Computed values

crystal  symmetry  method  ε1 at 633 nm  imaginary part of the dielectric constant at a wavelength of 633 nm
tetragonal DyCoGa5  No. 123  DFT-r2SCAN  8.2  23